First-principles data

## MnSO4 in Cmcm, start: r²SCAN
spin-polarised G0W0@r2SCAN (with PBE+U's spin-orbit coupling added) results
Eg (r²SCAN+G₀W₀+SOC): 7.08 eV
conduction band edge spin splitting (r2SCAN+G0W0 with SOC): 0.00 eV
E(lowest empty d) − E_CBM (G₀W₀/r²SCAN + SOC): 0.47 eV